mercury selenide (P3221) (+2.4% uniaxial strain along [1-100], other dimensions held) was studied in GGA-PBEsol, where its energy relative to the unstrained cell equals 1.891 meV/atom and its uniaxial stress, positive in tension equals 0.987 GPa.

Sn7C3 (Imm2) was studied in PET-OMat-S (machine-learned potential), where its lowest optical phonon at the zone centre (negative if imaginary) equals 24.85 cm⁻¹.

Within r²SCAN+rVV10, Ta2K4S11 (P-1) is found to have an elastic constant (C24) of -5.7 GPa, an elastic constant (C25) of -2.5 GPa, an elastic constant (C26) of 6.7 GPa, an elastic constant (C34) of 0.9 GPa, an elastic constant (C35) of -1.7 GPa and an elastic constant (C36) of 4.2 GPa.

A Li_Cd center in Cd8Te7Se (F-43m) (site 16e at 0.62 0.62 0.62, in the growth that favours it most) was studied in r²SCAN+rVV10 with HSE06 band edges, where its formation energy with Fermi level at valence band top (charge +1) equals 1.32 eV, its formation energy with Fermi level at valence band top (charge 0) equals 0.96 eV and its formation energy with Fermi level at valence band top (charge -1) equals 1.04 eV.